Formula & Symmetry & Theory & Result \\
\hline
ceria (CeO2) & Fm-3m & DFT (PBE) & volume of the conventional unit cell 163.7 Å³; number of formula units Z 4 \\
hcp elemental iron & - & PET-OMAD-S (machine-learned potential) & volume of the conventional unit cell 19.63 Å³; number of atoms in the cell 2 \\
Pd4In3Ge & Im-3m & r2SCAN meta-GGA & volume of the conventional unit cell 273.1 Å³; number of formula units Z 2; volume per atom 17.07 Å³ \\
La$_{2}$Ir$_{3}$InGa$_{4}$ & P-4m2 & r2SCAN meta-GGA & volume of the conventional unit cell 198.1 Å³; number of formula units Z 1 \\